Q: What does DFT-r2SCAN give for Ca2B2O5 (space group P21/c)?
A: The magnetic moment is 0.00 μB per formula unit.

Task: estimate the DFT-r2SCAN result for Sr2NiSi2O7 (space group P-421m) (remark: another spin order may be lower).
Answer: total spin moment 2.00 μB/formula unit

Task: estimate the DFT-r2SCAN result for Co2 Mn2 Ni1 Rh1 Sn2 (space group P-4m2).
Answer: total spin moment 11.05 μB/formula unit

Task: estimate the r²SCAN+rVV10 result for Bi2 Ca1 Na4 (space group R3m).
Answer: total magnetic moment per formula unit 0.00 μB

Task: estimate the r²SCAN+rVV10 result for NiRh2Sb3 (space group P63/mmc).
Answer: net magnetic moment 0.00 μB/formula unit

Task: estimate the DFT-r2SCAN result for Rb3MnF5 (space group P4/mbm) (remark: another spin order may be lower).
Answer: total magnetic moment 5.00 μB per formula unit

Q: What does DFT-PBEsol give for Na3UO4 (space group I4/mmm) (remark: other calculations of this phase find no net moment)?
A: The magnetic moment is 1.00 μB per formula unit.

Q: What does GAM give for NbMo4Co (space group F-43m) (remark: not the ground state)?
A: The total magnetic moment is 3.32 μB/formula unit.

Task: estimate the vdW-DF result for Cr1 Pd3 (space group R-3m) (remark: not the ground state; doubtful).
Answer: magnetic moment 1.80 μB per formula unit

Task: estimate the DFT-r2SCAN result for LiCa2C3H (space group P4/mbm).
Answer: magnetic moment 0.00 μB/formula unit

Q: What does DFT-HSE06 give for Ba1 O9 Sn3 Sr2 (space group C2)?
A: The magnetic moment is 0.00 μB per formula unit.

Task: estimate the OFR2 result for Fe1 In1 O8 Ta2 (space group Cm) (remark: another spin order may be lower).
Answer: net magnetic moment 5.00 μB per formula unit